Computed values

SnGe3SSe3 (Pm) | AM05 | cell volume (8 atoms): 187.3 Å³
hafnium zirconium vanadium telluride (HfZrVTe6) (R3) | r2SCAN+D3(BJ) | unit cell volume (hexagonal axes, 27 atoms): 778.4 Å³
intermetallic In3AuBi4 (I-42m) | r2SCAN | unit cell volume (16 atoms): 591.6 Å³
intermetallic Pt16ZrBi (C2/m) | PET-OMat-S (machine-learned potential) | conventional cell volume (Z = 2): 587.2 Å³ | volume per atom: 16.31 Å³